Computed values

According to HSE06, ordered CuGe0.75Si0.25O3 (Pmm2) has a maximum absolute local magnetic moment on Cu (atomic-sphere integration) of 0.77 μB.

According to HSE06, FeRuBr6 (Cm) has a maximum absolute local magnetic moment on Fe (atomic-sphere integration) of 3.94 μB, a maximum absolute local magnetic moment on Ru (atomic-sphere integration) of 0.98 μB and a maximum absolute local magnetic moment on Br (atomic-sphere integration) of 0.12 μB.

According to HSE06, Cd2MnNpO6 (R-3) has a maximum absolute local magnetic moment on Mn (atomic-sphere integration) of 4.14 μB and a maximum absolute local magnetic moment on Np (atomic-sphere integration) of 1.31 μB.

At the HSE06 level, NiSnF4 (C2) shows a maximum absolute local magnetic moment on Ni (atomic-sphere integration) of 1.75 μB.

At the HSE06 level, V3IBr7 (Cm) shows a maximum absolute local magnetic moment on V (atomic-sphere integration) of 2.54 μB.

According to HSE06, Li2InCrO4 (I-4m2) has a maximum absolute local magnetic moment on Cr (atomic-sphere integration) of 2.48 μB.

According to HSE06, KCaCeBr6 (P-31c) has a maximum absolute local magnetic moment on Ce (atomic-sphere integration) of 0.99 μB.

According to HSE06, C22H36CuN6O12 (P-1) has a maximum absolute local magnetic moment on Cu (atomic-sphere integration) of 0.77 μB.

According to HSE06, AlF9Li2Na3 (P-3m1) has a maximum absolute local magnetic moment on F (atomic-sphere integration) of 0.34 μB.

At the HSE06 level, FrGdMo2O8 (P-3m1) shows a maximum absolute local magnetic moment on Gd (atomic-sphere integration) of 6.87 μB.

According to HSE06, Mn2Na14O9 (P-3) has a maximum absolute local magnetic moment on Mn (atomic-sphere integration) of 4.03 μB.

At the HSE06 level, Cs2NiPd3F12 (C2/m) shows a maximum absolute local magnetic moment on Ni (atomic-sphere integration) of 1.74 μB and a maximum absolute local magnetic moment on Pd (atomic-sphere integration) of 1.42 μB.

According to HSE06, MgMn4O8 (R-3m) has a maximum absolute local magnetic moment on Mn (atomic-sphere integration) of 4.29 μB.

At the HSE06 level, Sr3LaAl3TaO12 (Amm2) shows a maximum absolute local magnetic moment on O (atomic-sphere integration) of 0.22 μB.

At the HSE06 level, IrO7Sc3 (C222_1) shows a maximum absolute local magnetic moment on Ir (atomic-sphere integration) of 0.91 μB and a maximum absolute local magnetic moment on O (atomic-sphere integration) of 0.15 μB.

According to HSE06, Ba3CoO9Ru2 (P-3m1) has a maximum absolute local magnetic moment on Co (atomic-sphere integration) of 2.66 μB, a maximum absolute local magnetic moment on Ru (atomic-sphere integration) of 1.56 μB and a maximum absolute local magnetic moment on O (atomic-sphere integration) of 0.19 μB.